The V_Ag⁰ defect in a sheet of AgBrCl (36-atom cell) was studied in GGA-PBEsol, where its electronic DOS in a window of about ±0.4 eV centered on the Fermi energy equals 0.699 states/eV per atom.
AgCd2GaSe4 in I-42m was studied in GGA-PBEsol, where its volume equals 26.2 Å³ per atom.
BaCaSn in No. 62 (temperature: 300, bands: hse06, carriers: electrons, doping: 19) was studied in strained cells' levels (r²SCAN, without spin-orbit coupling), where its electron deformation potential equals 2.8 eV.
Within MS1, ordered AlP₀.₂₅As₀.₂₅Sb₀.₅ in No. 25 is found to have a formation energy from the elements of -0.41 eV/atom.
RhAu6Zn12 in R-3m was studied in r²SCAN, where its volume equals 16.1 Å³ per atom.
Ge on Si's site next to a vacancy of Si in diamond cubic Si in Fd-3m was studied in HSE, where its spin magnetic moment in the +2 charge state equals 0 Bohr magnetons and its spin magnetic moment in the +1 charge state equals 1 Bohr magnetons.
Within r²SCAN, delta-Pd2Al3 in P-3m1 (-1% uniaxial strain along [1-100]) is found to have a volume of 15.8 Å³ per atom.
Within r²SCAN, Zn₂TiON₂ in No. 36 (remark: signs depend on the cell's orientation) is found to have a linear EO (Pockels) coefficient r33 of -4.35 pm/V, a linear EO (Pockels) coefficient r51 of 1.80 pm/V, a linear EO (Pockels) coefficient r13 of 1.38 pm/V, a linear EO (Pockels) coefficient r42 of 1.12 pm/V and a linear EO (Pockels) coefficient r23 of 0.58 pm/V.